Computed values

formula & symmetry & method & result \\
\hline
ScMnPd6 & Fm-3m & DFT (PBE) & cell volume V (Z = 4) 497.6 Å³ \\
HgPd & No. 198 & DFT (PBEsol) & cell volume V 140.2 Å³; number of formula units Z 4 \\
Ti2HfSr3O9 & No. 123 & SevenNet-0 (machine-learned potential) & cell volume V (15 atoms) 194.4 Å³ \\
Co4MnY & No. 194 & r2SCAN meta-GGA & cell volume V 171.5 Å³; number of atoms in the cell 12 \\
NpCuKS3 & No. 63 & r2SCAN meta-GGA & cell volume V 571.2 Å³; number of atoms in the cell 24; volume per atom 23.80 Å³ \\
InCu3AuAg & No. 156 & r2SCAN+D3(BJ)-ATM+SOC & cell volume V 88.69 Å³; number of atoms in the cell 6; volume per atom 14.78 Å³ \\
Ga3In5Sb4As4 & No. 160 & DFT (PBEsol) & cell volume V (hexagonal axes) 1404 Å³; number of formula units Z 3 \\
Rh3Nb13 & No. 38 & r2SCAN meta-GGA & cell volume V 549.1 Å³; number of formula units Z 2 \\
Cr2VTi2N5 & No. 160 & SevenNet-l3i5 (machine-learned potential) & cell volume V (hexagonal axes) 277.0 Å³; number of formula units Z 3 \\
Cd2SnPb2S5 & No. 160 & DFT (PBEsol) & cell volume V (hexagonal axes, Z = 3) 684.9 Å³ \\
MoZr2HfO8 & No. 25 & DFT (PBEsol) & cell volume V 127.2 Å³; number of atoms in the cell 12 \\
GaAlSSe2 & No. 8 & PBEsol+D3(BJ) & cell volume V 207.5 Å³; number of formula units Z 2 \\
TaGeSi & Fdd2 & r2SCAN meta-GGA & cell volume V 369.7 Å³; number of formula units Z 8; volume per atom 15.40 Å³ \\
CdHg2Zn2Se5 & I-4m2 & HSE06 hybrid DFT & cell volume V (20 atoms) 534.3 Å³ \\
Tl3Pd5 & No. 63 & r2SCAN meta-GGA & cell volume V 588.8 Å³; number of formula units Z 4 \\
Na2H2OSe & Pm & DFT-LDA & cell volume V (Z = 1) 87.11 Å³ \\
ZrTiV3Fe & R3m & r2SCAN+rVV10 & cell volume V (hexagonal axes, Z = 3) 265.9 Å³ \\
Mn6Nb6Ge4BSb & No. 189 & r2SCAN meta-GGA & cell volume V 273.1 Å³; number of atoms in the cell 18; volume per atom 15.17 Å³ \\
TaAl28 & I-43m & r2SCAN meta-GGA & cell volume V (Z = 2) 940.2 Å³ \\
NdAgSb2 & P4/nmm & r2SCAN+rVV10 & cell volume V (Z = 2) 203.9 Å³ \\
Sc2SeS2 & No. 71 & r2SCAN+rVV10 & cell volume V (10 atoms) 224.9 Å³; volume per atom 22.49 Å³ \\
V2CrFeLiCsO9 & No. 11 & r2SCAN meta-GGA & cell volume V (30 atoms) 442.2 Å³ \\
L12 YAl3 & No. 221 & rev-vdW-DF2 & cell volume V 76.66 Å³; number of formula units Z 1 \\
WCu3O6 & No. 205 & r2SCAN+U & cell volume V (80 atoms) 940.8 Å³ \\